Computed values

Crystal  Space group  Functional  Result
BaRu(BO3)2  R-3  r2SCAN  barium 5p occupation number per atom 5.9; occupied Ba 5p band center relative to the valence band maximum -12.19 eV; ruthenium 4d occupation number per atom 5.8; occupied Ru 4d band center relative to the valence band maximum -3.89 eV; boron 2p occupation number per atom 1.0; occupied B 2p band center relative to the valence band maximum -6.29 eV
PaPt2Zn  R-3m  r2SCAN  zinc 3d occupation number per atom 10; occupied Zn 3d band centre relative to E_F -7.61 eV
Ta6IrSb  Pm-3  r2SCAN  tantalum 5d occupation number per atom 4.1; occupied Ta 5d band centre relative to E_F -2.50 eV; iridium 5d occupation number per atom 7.7; occupied Ir 5d band centre relative to E_F -3.60 eV; antimony 5s occupation number per atom 1.4; occupied Sb 5s band centre relative to E_F -11.38 eV
NiTi2O5  C2/c  r²SCAN+U  nickel 3d occupation number per atom 8.2; occupied Ni 3d band center relative to the valence band maximum -2.45 eV; titanium 3d occupation number per atom 1.9; occupied Ti 3d band center relative to the valence band maximum -3.62 eV; oxygen 2p occupation number per atom 5.0; occupied O 2p band center relative to the valence band maximum -2.92 eV
CrRh2Cu  P4/mmm  r2SCAN  chromium 3d occupation number per atom 4.9; occupied Cr 3d band centre relative to E_F -2.12 eV; rhodium 4d occupation number per atom 8.3; occupied Rh 4d band centre relative to E_F -2.65 eV; copper 3d occupation number per atom 9.7; occupied Cu 3d band centre relative to E_F -2.66 eV
Y3Zn11  Immm  r2SCAN  yttrium 4d occupation number per atom 2.9; occupied Y 4d band centre relative to E_F -2.12 eV; zinc 3d occupation number per atom 10; occupied Zn 3d band centre relative to E_F -7.50 eV
Lu5Ga3  P63/mcm  r2SCAN  lutetium 5d occupation number per atom 2.0; occupied Lu 5d band centre relative to E_F -1.63 eV; lutetium 4f occupation number per atom 14; occupied Lu 4f band centre relative to E_F -4.81 eV; gallium 4s occupation number per atom 1.1; occupied Ga 4s band centre relative to E_F -6.06 eV
C9H13ClN2O6  P21  r²SCAN+rVV10  nitrogen 2p occupation number per atom 2.9; occupied N 2p band center relative to the valence band maximum -7.13 eV; chlorine 3p occupation number per atom 5.7; occupied Cl 3p band center relative to the valence band maximum -0.51 eV
AgTeO2F  P21/m  r²SCAN+rVV10  oxygen 2p occupation number per atom 5.0; occupied O 2p band center relative to the valence band maximum -3.74 eV; fluorine 2p occupation number per atom 5.6; occupied F 2p band center relative to the valence band maximum -4.29 eV
Y2Pt4InGe3  P-4m2  r2SCAN  indium 5p occupation number per atom 2.2; occupied In 5p band centre relative to E_F -4.05 eV; germanium 4s occupation number per atom 1.4; occupied Ge 4s band centre relative to E_F -9.53 eV; germanium 4p occupation number per atom 2.9; occupied Ge 4p band centre relative to E_F -4.09 eV
BaAg2In  R-3m  r2SCAN  indium 5p occupation number per atom 3.0; occupied In 5p band centre relative to E_F -1.93 eV
PbPu(AsO4)2  C2/m  r2SCAN  plutonium 5f occupation number per atom 4.8; occupied Pu 5f band center relative to the valence band maximum -0.96 eV; arsenic 4s occupation number per atom 0.5; occupied As 4s band center relative to the valence band maximum -8.93 eV; arsenic 4p occupation number per atom 1.2; occupied As 4p band center relative to the valence band maximum -5.29 eV
CaPu(PO4)2  C2/m  r²SCAN+U  plutonium 6d occupation number per atom 1.3; occupied Pu 6d band center relative to the valence band maximum -4.25 eV; plutonium 5f occupation number per atom 4.7; occupied Pu 5f band center relative to the valence band maximum -1.70 eV; phosphorus 3p occupation number per atom 1.0; occupied P 3p band center relative to the valence band maximum -5.10 eV
Ir2Te3  Pbcn  r2SCAN  iridium 5d occupation number per atom 8.0; occupied Ir 5d band centre relative to E_F -3.25 eV; tellurium 5s occupation number per atom 1.8; occupied Te 5s band centre relative to E_F -12.52 eV; tellurium 5p occupation number per atom 4.0; occupied Te 5p band centre relative to E_F -4.43 eV
Zr6C4P  Cmcm  r2SCAN  zirconium 4d occupation number per atom 2.9; carbon 2p occupation number per atom 3.3; occupied C 2p band centre relative to E_F -3.04 eV; phosphorus 3p occupation number per atom 3.8; occupied P 3p band centre relative to E_F -3.96 eV
C38H12F10N4  P-1  r²SCAN+rVV10  fluorine 2p occupation number per atom 5.0; occupied F 2p band center relative to the valence band maximum -7.56 eV